Simulation summary

* Fe-Zn-Al compound Fe$_7$ZnAl$_4$ (space group P-3m1): r2SCAN total magnetic moment per atom 1.41 μ_B/atom